{"formula": "CaAg₂F₈", "sg": "P4/mcc", "xc": "r2SCAN", "Ag RMS displacement per axis at 298 K [Å]": 0.110, "Ca RMS displacement per axis at 298 K [Å]": 0.109, "F RMS displacement per axis at 298 K [Å]": 0.160}
{"formula": "BaPt₂O₆", "sg": "P3̄1m", "xc": "r2SCAN", "Ba RMS displacement per axis at 298 K [Å]": 0.102, "Pt RMS displacement per axis at 298 K [Å]": 0.079, "O RMS displacement per axis at 298 K [Å]": 0.106}